Formula, Space group, Functional, Cell volume per atom [A^3/atom]
Mn3Cu5, Cmmm, DFT (r2SCAN), 12.6